Computed values

formula & symmetry & functional & result \\
\hline
GeS2 & P4_2/nmc & r2SCAN+rVV10 & cell volume 132.8 Å³; number of formula units Z 2 \\
P6Rh7Sc4 & Im-3m & DFT (r2SCAN) & cell volume (34 atoms) 498.1 Å³ \\
D019 SnV3 & - & vdW-DF3-opt2 & cell volume 122.0 Å³; number of formula units Z 2 \\
Ag4BaSe2Te & P4/mmm & r2SCAN+rVV10 & cell volume (8 atoms) 195.1 Å³; volume per atom 24.39 Å³ \\